tetragonal CoPtTaO6 (space group P42nm) was studied in r2SCAN+U, where its energy spacing of the two uppermost valence bands equals 0.00 eV. Within r2SCAN, Li4HoSc3Se8 (space group R-3m) is found to have an energy spacing of the two uppermost valence bands of 0.00 eV. Within r2SCAN+rVV10, orthorhombic CsNa2Cl3 (space group Immm) is found to have an energy spacing of the two uppermost valence bands of 0.05 eV. Within r2SCAN, NaIO3 (space group Pnma) is found to have an energy spacing of the two uppermost valence bands of 0.00 eV. Rb2LiPaTe4 (space group P2/m) was studied in r2SCAN+rVV10, where its energy spacing of the two uppermost valence bands equals 0.05 eV. Within r2SCAN+rVV10, rhombohedral Ba2SeS (space group R3m) is found to have an energy spacing of the two uppermost valence bands of 0.11 eV. tetragonal CsSmSe4 (space group P4/nbm) was studied in r2SCAN+rVV10, where its energy spacing of the two uppermost valence bands equals 0.72 eV. orthorhombic CsAgSe (space group Cmcm) was studied in r2SCAN+rVV10, where its energy spacing of the two uppermost valence bands equals 0.00 eV. Within r2SCAN, orthorhombic Nd2ZrSe5 (space group Pnma) is found to have an energy spacing of the two uppermost valence bands of 0.22 eV. tetragonal SrAgSeF (space group P4/nmm) was studied in r2SCAN, where its energy spacing of the two uppermost valence bands equals 0.00 eV. triclinic C11H9Cl2NO2 (space group P-1) was studied in r2SCAN+rVV10, where its energy spacing of the two uppermost valence bands equals 0.01 eV. Within r2SCAN, LiMg2ScS4 (space group P2/m) is found to have an energy spacing of the two uppermost valence bands of 0.00 eV. monoclinic Rb2Ge3P3 (space group C2/m) was studied in r2SCAN+rVV10, where its energy spacing of the two uppermost valence bands equals 0.05 eV. Within r2SCAN+rVV10, rhombohedral MgHgSe2 (space group R3m) is found to have an energy spacing of the two uppermost valence bands of 0.00 eV. Within r2SCAN+rVV10, KBaAs (space group P63/mmc) is found to have an energy spacing of the two uppermost valence bands of 1.15 eV. monoclinic SrPt(PO4)2 (space group C2/c) was studied in r2SCAN, where its energy spacing of the two uppermost valence bands equals 0.29 eV. Within r2SCAN, trigonal CdAlNpO6 (space group P-31c) is found to have an energy spacing of the two uppermost valence bands of 0.10 eV. Within r2SCAN, NaNdGa4S8 (space group Fddd) is found to have an energy spacing of the two uppermost valence bands of 0.00 eV. Within r2SCAN+rVV10, tetragonal CsPbBr3 (space group P4/mbm) is found to have an energy spacing of the two uppermost valence bands of 1.08 eV. triclinic CuScW2O8 (space group P-1) was studied in r2SCAN, where its energy spacing of the two uppermost valence bands equals 0.66 eV. C12H6N4O2Zn (space group Pc) was studied in r2SCAN+rVV10, where its energy spacing of the two uppermost valence bands equals 0.12 eV. Sr2ScNbO6 (space group C2/m) was studied in r2SCAN, where its energy spacing of the two uppermost valence bands equals 0.08 eV. BaAu2GeSeS3 (space group P1) was studied in r2SCAN+rVV10, where its energy spacing of the two uppermost valence bands equals 1.14 eV. Within r2SCAN, orthorhombic BaAuScSe2S (space group Cmcm) is found to have an energy spacing of the two uppermost valence bands of 0.18 eV. rhombohedral InSbO3 (space group R-3) was studied in r2SCAN+rVV10, where its energy spacing of the two uppermost valence bands equals 0.57 eV. orthorhombic BaAlF5 (space group P212121) was studied in r2SCAN, where its energy spacing of the two uppermost valence bands equals 0.00 eV. tetragonal Cs2Rb2OCl2 (space group I4/mmm) was studied in r2SCAN+rVV10, where its energy spacing of the two uppermost valence bands equals 0.00 eV. monoclinic K2Sr2TeO6 (space group C2/m) was studied in r2SCAN, where its energy spacing of the two uppermost valence bands equals 0.12 eV. orthorhombic Rb2Be3S4 (space group Ibam) was studied in r2SCAN, where its energy spacing of the two uppermost valence bands equals 0.00 eV. CsTi3O(PO4)(P2O7)2 (space group Cm) was studied in r2SCAN, where its energy spacing of the two uppermost valence bands equals 0.05 eV. Within r2SCAN+rVV10, trigonal Bi3PoCl7 (space group P3m1) is found to have an energy spacing of the two uppermost valence bands of 0.16 eV. triclinic C12H16F4O4 (space group P-1) was studied in r2SCAN+rVV10, where its energy spacing of the two uppermost valence bands equals 0.19 eV.